Computed values

With DFT (r2SCAN), we obtain for AgSn$_{2}$GeSe$_{4}$ in P2/m a reflectance (λ = 450 nm) of 52 %, a reflectance (λ = 550 nm) of 56 %, a reflectance (λ = 633 nm) of 55 % and a reflectance (λ = 650 nm) of 55 %.
Calculations on Al$_{5}$NAs$_{3}$Sb in Cm with DFT-PBEsol yield an average Al-site bond length (first coordination sphere) of 2.425 Å.
With r2SCAN with HSE06 band edges, we obtain for AlLu on amorphous Al2O3 (remark: a learned potential made the glass; doubtful) a barrier height Φ$_{Bp}$ of 4.826 eV.
Calculations on amorphous Hf$_{0.73}$Zr$_{0.2}$La$_{0.07}$O$_{x}$ with r2SCAN+rVV10 (remark: a learned potential made the glass) yield a volumetric mass density of 8.306 g/cm^3, an elastic modulus of 139.977 GPa, an average cation coordination of 6.397, an average bond length of 2.143 Å and a formation energy E$_{f}$ of -3.721 eV/atom.